Computed values

Sr2Ca6IrAg in #225 by r2SCAN => elastic constant (C11) 48.0 GPa, elastic constant (C12) 11.1 GPa, elastic constant (C44) 9.1 GPa